r²SCAN+rVV10 predicts that Ba6Pt2PI3 (C2/m) has a 5d-projected local density of states at the Fermi level per eV per barium atom of 0.90, a 5d-projected local density of states at the Fermi level per eV per platinum atom of 0.033, a 3p-projected local density of states at the Fermi level per eV per phosphorus atom of 0.30 and a 5p-projected local density of states at the Fermi level per eV per iodine atom of 0.057. r²SCAN predicts that SrNiAs2 (Cmcm) has a 4d-projected local density of states at the Fermi level per eV per strontium atom of 0.14, a 3d-projected local density of states at the Fermi level per eV per nickel atom of 0.48, a 4s-projected local density of states at the Fermi level per eV per arsenic atom of 0.031 and a 4p-projected local density of states at the Fermi level per eV per arsenic atom of 0.29. r²SCAN predicts that spinel CuCr₂Se₄ has a 3d-projected local density of states at the Fermi level per eV per copper atom of 0.31, a 3d-projected local density of states at the Fermi level per eV per chromium atom of 0.22 and a 4p-projected local density of states at the Fermi level per eV per selenium atom of 0.38. r²SCAN+rVV10 predicts that NbTe₂ (Fmm2) has a 4d-projected local density of states at the Fermi level per eV per niobium atom of 0.74, a 5s-projected local density of states at the Fermi level per eV per tellurium atom of 0.009 and a 5p-projected local density of states at the Fermi level per eV per tellurium atom of 0.17. r²SCAN predicts that Hf₃CPN (P-3m1) has a 5d-projected local density of states at the Fermi level per eV per hafnium atom of 0.38, a 2p-projected local density of states at the Fermi level per eV per carbon atom of 0.043, a 3p-projected local density of states at the Fermi level per eV per phosphorus atom of 0.081 and a 2p-projected local density of states at the Fermi level per eV per nitrogen atom of 0.12. r²SCAN predicts that Ni₃AlSi (C2/m) has a 3d-projected local density of states at the Fermi level per eV per nickel atom of 0.47, a 3p-projected local density of states at the Fermi level per eV per aluminum atom of 0.25 and a 3p-projected local density of states at the Fermi level per eV per silicon atom of 0.24. r²SCAN gives CoNi5Pt6 (Immm) a 3d-projected local density of states at the Fermi level per eV per cobalt atom of 0.93, a 3d-projected local density of states at the Fermi level per eV per nickel atom of 1.19 and a 5d-projected local density of states at the Fermi level per eV per platinum atom of 0.48. r²SCAN predicts that Y4NiRh (C2/c) has a 4d-projected local density of states at the Fermi level per eV per yttrium atom of 0.98, a 3d-projected local density of states at the Fermi level per eV per nickel atom of 0.26 and a 4d-projected local density of states at the Fermi level per eV per rhodium atom of 0.26. r²SCAN predicts that HfTiSb (Pnma) has a 5d-projected local density of states at the Fermi level per eV per hafnium atom of 0.54, a 3d-projected local density of states at the Fermi level per eV per titanium atom of 0.94, a 5s-projected local density of states at the Fermi level per eV per antimony atom of 0.007 and a 5p-projected local density of states at the Fermi level per eV per antimony atom of 0.045. r²SCAN predicts that Zr3Al2 (P4/mbm) has a 4d-projected local density of states at the Fermi level per eV per zirconium atom of 1.31 and a 3p-projected local density of states at the Fermi level per eV per aluminum atom of 0.22. r²SCAN+rVV10 gives NiCo3Se8 (C2/m) a 3d-projected local density of states at the Fermi level per eV per nickel atom of 0.18, a 3d-projected local density of states at the Fermi level per eV per cobalt atom of 0.60 and a 4p-projected local density of states at the Fermi level per eV per selenium atom of 0.52. r²SCAN gives Ba₃Pt₃Ga (C2/m) a 5d-projected local density of states at the Fermi level per eV per barium atom of 0.37, a 5d-projected local density of states at the Fermi level per eV per platinum atom of 0.13, a 4s-projected local density of states at the Fermi level per eV per gallium atom of 0.079 and a 4p-projected local density of states at the Fermi level per eV per gallium atom of 0.55. r²SCAN gives Mn₂Pt₉Zn (P4/mmm) a 3d-projected local density of states at the Fermi level per eV per manganese atom of 0.27, a 5d-projected local density of states at the Fermi level per eV per platinum atom of 0.81 and a 3d-projected local density of states at the Fermi level per eV per zinc atom of 0.011. r²SCAN gives Ag₃S₂Br₂ (C2/m) a 4d-projected local density of states at the Fermi level per eV per silver atom of 0.19, a 3p-projected local density of states at the Fermi level per eV per sulfur atom of 0.52 and a 4p-projected local density of states at the Fermi level per eV per bromine atom of 0.21. r²SCAN predicts that Tm₃Ir₄Ge₁₃ (Pm-3n) has a 5d-projected local density of states at the Fermi level per eV per thulium atom of 0.31, a 5d-projected local density of states at the Fermi level per eV per iridium atom of 0.23, a 4s-projected local density of states at the Fermi level per eV per germanium atom of 0.046 and a 4p-projected local density of states at the Fermi level per eV per germanium atom of 0.28. r²SCAN gives Ag₂Al (Pnma) a 4d-projected local density of states at the Fermi level per eV per silver atom of 0.047 and a 3p-projected local density of states at the Fermi level per eV per aluminum atom of 0.40. r²SCAN+rVV10 gives Y₈SnBi₃Te₄ (R-3m) a 5p-projected local density of states at the Fermi level per eV per tellurium atom of 0.069. r²SCAN predicts that ZrPdGa (P-6m2) has a 4d-projected local density of states at the Fermi level per eV per zirconium atom of 0.99, a 4d-projected local density of states at the Fermi level per eV per palladium atom of 0.30, a 4s-projected local density of states at the Fermi level per eV per gallium atom of 0.035 and a 4p-projected local density of states at the Fermi level per eV per gallium atom of 0.42. r²SCAN predicts that Sc₃Fe₄P₄ (Immm) has a 3d-projected local density of states at the Fermi level per eV per scandium atom of 0.56, a 3d-projected local density of states at the Fermi level per eV per iron atom of 0.90 and a 3p-projected local density of states at the Fermi level per eV per phosphorus atom of 0.16. r²SCAN predicts that ZrNiPdAl (P-3m1) has a 4d-projected local density of states at the Fermi level per eV per zirconium atom of 0.92, a 3d-projected local density of states at the Fermi level per eV per nickel atom of 0.29, a 4d-projected local density of states at the Fermi level per eV per palladium atom of 0.18 and a 3p-projected local density of states at the Fermi level per eV per aluminum atom of 0.74. r²SCAN gives YMgIr (P-62m) a 4d-projected local density of states at the Fermi level per eV per yttrium atom of 0.52 and a 5d-projected local density of states at the Fermi level per eV per iridium atom of 0.27. r²SCAN gives YAgO (P4/nmm) a 4d-projected local density of states at the Fermi level per eV per silver atom of 0.009, a 4d-projected local density of states at the Fermi level per eV per yttrium atom of 0.079 and a 2p-projected local density of states at the Fermi level per eV per oxygen atom of 0.016. r²SCAN gives CaNi₄Sn (F-43m) a 3d-projected local density of states at the Fermi level per eV per calcium atom of 0.16, a 3d-projected local density of states at the Fermi level per eV per nickel atom of 0.88, a 5s-projected local density of states at the Fermi level per eV per tin atom of 0.062 and a 5p-projected local density of states at the Fermi level per eV per tin atom of 0.45. r²SCAN gives Mg6Zn5Al (Cmmm) a 3d-projected local density of states at the Fermi level per eV per zinc atom of 0.005 and a 3p-projected local density of states at the Fermi level per eV per aluminum atom of 0.46. r²SCAN gives Ba₂Sr₃Pd₂ (C2/m) a 5d-projected local density of states at the Fermi level per eV per barium atom of 0.76, a 4d-projected local density of states at the Fermi level per eV per strontium atom of 0.48 and a 4d-projected local density of states at the Fermi level per eV per palladium atom of 0.049. r²SCAN gives Ce₂Ni₂In (P4/mbm) a 5d-projected local density of states at the Fermi level per eV per cerium atom of 0.77, a 4f-projected local density of states at the Fermi level per eV per cerium atom of 1.84, a 3d-projected local density of states at the Fermi level per eV per nickel atom of 0.22, a 5s-projected local density of states at the Fermi level per eV per indium atom of 0.027 and a 5p-projected local density of states at the Fermi level per eV per indium atom of 0.42. r²SCAN gives Ca3Y2TaN6 (C2/m) a 3d-projected local density of states at the Fermi level per eV per calcium atom of 0.15, a 4d-projected local density of states at the Fermi level per eV per yttrium atom of 0.096, a 5d-projected local density of states at the Fermi level per eV per tantalum atom of 0.041 and a 2p-projected local density of states at the Fermi level per eV per nitrogen atom of 0.97. r²SCAN gives W₃CoB₃ (Cmcm) a 5d-projected local density of states at the Fermi level per eV per tungsten atom of 0.46, a 3d-projected local density of states at the Fermi level per eV per cobalt atom of 0.94 and a 2p-projected local density of states at the Fermi level per eV per boron atom of 0.083. r²SCAN predicts that B2 MgAg (Pm-3m) has a 4d-projected local density of states at the Fermi level per eV per silver atom of 0.025. r²SCAN predicts that CaAl (I4/mmm) has a 3d-projected local density of states at the Fermi level per eV per calcium atom of 0.39 and a 3p-projected local density of states at the Fermi level per eV per aluminum atom of 0.57. r²SCAN predicts that Ta3NbCo2 (Fmm2) has a 5d-projected local density of states at the Fermi level per eV per tantalum atom of 0.75, a 4d-projected local density of states at the Fermi level per eV per niobium atom of 0.87 and a 3d-projected local density of states at the Fermi level per eV per cobalt atom of 0.52. r²SCAN gives Ta2NbCr (P4/mmm) a 5d-projected local density of states at the Fermi level per eV per tantalum atom of 0.80, a 4d-projected local density of states at the Fermi level per eV per niobium atom of 1.03 and a 3d-projected local density of states at the Fermi level per eV per chromium atom of 1.17.